Ta49Ni11Si12 (space group P422) by r2SCAN → unit-cell volume 1146 Å³, number of atoms in the cell 72
silver aluminum fluoride Ag₆AlF₁₂ (space group R3̄) by r2SCAN → cell volume V (hexagonal axes, Z = 3) 790.0 Å³
Al-Cu compound AlCu₅ (space group P2/m) by r2SCAN → unit cell volume 71.58 Å³, number of atoms in the cell 6
Ca2SnSeS2 (space group C2) by PBEsol → unit cell volume (Z = 4) 576.1 Å³, volume per atom 24.00 Å³
HfSSe (space group P3m1) by optB88-vdW → unit-cell volume (Z = 1) 72.01 Å³
HfGeO₄ (space group Cmmm) by PBEsol → unit-cell volume (12 atoms) 131.1 Å³, volume per atom 10.92 Å³
magnesium boride MgB₂ (space group Cmmm) by PBE → unit cell volume (Z = 2) 57.63 Å³, volume per atom 9.605 Å³
zirconium germanide Zr₂Ge₃ (space group Immm) by r2SCAN → cell volume V 188.0 Å³, number of atoms in the cell 10